Simulation summary

When Ir3Rh7 (C2/m) is calculated with r2SCAN, the imaginary part of the interband dielectric function at 3 eV is 16 and the imaginary part of the interband dielectric function at 5 eV is 3.8.